According to LDA, hexagonal ordered Mg0.5Zn0.5O (P-6m2, no. 187) ((0001) biaxial strain, ε = -2%) has a strain energy Es of 7.842 meV atom⁻¹ and a half-trace of the in-plane stress tensor (compression negative) of -6.089 GPa. According to SevenNet-l3i5 (machine-learned potential), rhombohedral ordered Sc0.5Al0.5N (R-3m, no. 166) ((0001) biaxial strain, ε = -2.4%) has a strain energy Es of 17.80 meV atom⁻¹ and a half-trace of the in-plane stress tensor (compression negative) of -12.43 GPa. At the PBEsol level, cubic potassium fluoride (KF) (Fm-3m, no. 225) ((001) biaxial strain, ε = +1.5%) shows a strain energy Es of 1.395 meV atom⁻¹ and a half-trace of the in-plane stress tensor (compression negative) of 1.077 GPa. At the MACE-MPA-0 (machine-learned potential) level, monoclinic LaAsTe3 (P2_1/m, no. 11) (-1.5% axial strain in the [100] direction) (remark: doubtful: it relaxed to a cell whose proportions differ from the given one's by over 8%) shows a strain energy Es of 1.538 meV atom⁻¹ and an axial stress under uniaxial loading (tensile positive) of -1.081 GPa. According to PBEsol, K4HgCS (R3m) (+2% biaxial strain in the (0001) plane) has a strain energy Es of 1.847 meV atom⁻¹ and a half-trace of the in-plane stress tensor (compression negative) of 0.791 GPa. At the PBEsol level, cubic Ca3PCl3 ((001) biaxial strain, ε = +1.5%) shows a strain energy Es of 3.497 meV atom⁻¹ and a half-trace of the in-plane stress tensor (compression negative) of 1.551 GPa. At the PBEsol level, hexagonal LaAuGe (P6_3mc, no. 186) (+1.5% biaxial strain in (0001), no Poisson relaxation) shows a strain energy Es of 7.471 meV atom⁻¹ and a half-trace of the in-plane stress tensor (compression negative) of 3.420 GPa. At the PBEsol level, a two-dimensional crystal of ordered AlSe0.5S0.5 (biaxially strained in plane by +2%) shows a strain energy Es of 6.850 meV atom⁻¹ and a mean in-plane 2D stress (positive = tensile) of 1.870 N/m. According to revPBE+D3, trigonal ordered ZnS0.5Se0.5 (P3m1, no. 156) ((0001) biaxial strain, ε = +1.5%) has a strain energy Es of 3.637 meV atom⁻¹ and a half-trace of the in-plane stress tensor (compression negative) of 2.075 GPa. According to r2SCAN, K2PtBr4 (P4/mmm) (+2% biaxial strain in the (001) plane, other dimensions held) has a strain energy Es of 2.488 meV atom⁻¹ and a half-trace of the in-plane stress tensor (compression negative) of 0.606 GPa. According to PBEsol, CuAu-type In0.5Ga0.5P (+3% biaxial strain in (001), no Poisson relaxation) has a strain energy Es of 18.24 meV atom⁻¹ and a half-trace of the in-plane stress tensor (compression negative) of 4.361 GPa. At the EAM (force field) level, TiTa3Co8 (P3m1) (-0.75% uniaxial strain along [0001]) shows a strain energy Es of 0.495 meV atom⁻¹ and an axial stress under uniaxial loading (tensile positive) of -1.586 GPa. According to PBE, alpha-GeTe (R3m) (+2.4% biaxial strain in the (0001) plane) has a strain energy Es of 8.113 meV atom⁻¹ and a half-trace of the in-plane stress tensor (compression negative) of 1.988 GPa. At the rigid-ion Morse (force field) level, cuprite (red copper oxide) ((001) biaxial strain, ε = +0.5%) shows a strain energy Es of -0.052 meV atom⁻¹ and a half-trace of the in-plane stress tensor (compression negative) of -0.130 GPa. According to AM05, tetragonal GaBP2 (P-4m2, no. 115) ((001) biaxial strain, ε = +3%) has a strain energy Es of 18.03 meV atom⁻¹ and a half-trace of the in-plane stress tensor (compression negative) of 6.004 GPa. According to r²SCAN+D3(BJ), aluminium arsenide (AlAs) ((110) biaxial strain, ε = +0.75%) has a strain energy Es of 1.275 meV atom⁻¹ and a half-trace of the in-plane stress tensor (compression negative) of 1.236 GPa.